Simulation summary

Within HSE, MnAuSe4 (space group P2/m) is found to have a calculated bandgap Eg for a single spin orientation of 0.86 eV.
Pa2ClF8 (space group C2/m) was studied in HSE, where its calculated bandgap Eg for a single spin orientation equals 5.18 eV.
Eu2MgTaO6 (space group P2_1/c, monoclinic) was studied in HSE, where its calculated bandgap Eg for a single spin orientation equals 6.04 eV.
Ag3Mg4Mo6O24 (space group P-1, triclinic) was studied in HSE, where its calculated bandgap Eg for a single spin orientation equals 4.26 eV.